AgAuZn5 (P4/mmm) | r²SCAN | energy above the convex hull 68 meV per atom | cohesive energy 2.01 eV per atom | total density of states (TDOS) at EF 0.27 per eV per atom | band-structure Sommerfeld coefficient γ_band 4.41 mJ/(mol K²) | mass per unit volume 9.30 g/cm^3 | E_form (SOC) -0.063 eV per atom
rubidium calcium bromide (RbCaBr3) (Pnma) | r2SCAN+rVV10 | vibrational contribution to the entropy at 50 K 54.0 J/(mol K) | vibrational contribution to the entropy at 100 K 115.0 J/(mol K) | vibrational contribution to the entropy at 200 K 192.5 J/(mol K) | vibrational contribution to the entropy at 298 K 240.0 J/(mol K) | vibrational contribution to the entropy at 600 K 326.0 J/(mol K) | vibrational contribution to the entropy at 1000 K 389.5 J/(mol K)
HfCo2P2 (P-3m1), (10-11) face, d_slab = 13.9 Å | PBEsol+DMFT | γel 21.740 mJ/(mol K²)
Na3Ce2VSe6 (C2/m) | r2SCAN+rVV10 | energy above the convex hull 34 meV per atom | cohesive energy 4.42 eV per atom | total density of states (TDOS) at EF 1.07 per eV per atom | band-structure Sommerfeld coefficient γ_band 30.4 mJ/(mol K²) | mass per unit volume 4.87 g/cm^3
PbAcCu2F8 (I-4) | r2SCAN+U | energy above the convex hull 121 meV per atom | total density of states (TDOS) at EF 0.86 per eV per atom | band-structure Sommerfeld coefficient γ_band 24.2 mJ/(mol K²) | mass per unit volume 6.31 g/cm^3 | E_form (SOC) -2.730 eV per atom
TaV2Mo6 (P-1) | r²SCAN | energy above the convex hull 67 meV per atom | cohesive energy 5.76 eV per atom | total density of states (TDOS) at EF 0.53 per eV per atom | band-structure Sommerfeld coefficient γ_band 11.34 mJ/(mol K²) | mass per unit volume 10.33 g/cm^3 | E_form (SOC) -0.081 eV per atom
OsRu3Se8 (R-3) | GGA-PBEsol | orientation-averaged linear thermal expansion coefficient αL(300 K) 6.760 10⁻⁶/K | Grüneisen parameter at 300 K 1.538 | heat capacity at constant pressure (300 K) 276.8 J/(mol K) | S at 298.15 K 325.1 J/(mol K)
WCo3Cu2 (P4/mmm) | PBEsol+DMFT | γel 69.54 mJ/(mol K²)